Simulation summary

r²SCAN run on ScRh3As2 (space group C2/m) finished: density of electronic states at εF = 0.32 per eV per atom
r²SCAN run on tetragonal V₂MnIr₂CuGa₂ (space group No. 115) finished: density of electronic states at εF = 0.36 per eV per atom
r²SCAN run on orthorhombic Hf₆Zn₅Ga (space group No. 71) finished: density of electronic states at εF = 0.41 per eV per atom
r²SCAN run on trigonal CoNi₂Sb₆ (space group No. 162) finished: density of electronic states at εF = 0.28 per eV per atom
r²SCAN run on cubic AlTa₄S₈ (space group No. 216) finished: density of electronic states at εF = 0.43 per eV per atom
r²SCAN run on hexagonal Sc₆MnP₂ (space group No. 189) finished: density of electronic states at εF = 0.45 per eV per atom
r²SCAN run on tetragonal Mn₂Pd₃Ag (space group No. 123) finished: density of electronic states at εF = 0.25 per eV per atom
r2SCAN+rVV10 run on NiAs-type ScTe (space group No. 194) finished: density of electronic states at εF = 0.68 per eV per atom
r²SCAN run on tetragonal CaAg₆Ga₂ (space group No. 123) finished: density of electronic states at εF = 0.33 per eV per atom
r²SCAN run on tetragonal La₄Al₃O₁₀ (space group No. 139) finished: density of electronic states at εF = 0.14 per eV per atom
r²SCAN run on tetragonal Sr₂MgIn₄Ga₃ (space group No. 115) finished: density of electronic states at εF = 0.23 per eV per atom
r²SCAN run on hexagonal Mg₄In₃ (space group No. 176) finished: density of electronic states at εF = 0.42 per eV per atom